First-principles data

| Formula | Space group | System | Functional | Size of cubic forces relative to harmonic forces in per cent for classical thermal motion | 100 × τ_4ph⁻¹/τ_total⁻¹ for heat-carrying modes | Percentage contribution of tunneling to thermal conductivity |
|---|---|---|---|---|---|---|
| strontium magnesium aluminum nitride (SrMg2Al2N4) | Cm | T/K = 600 | r²SCAN | 19 | 10 | 7 |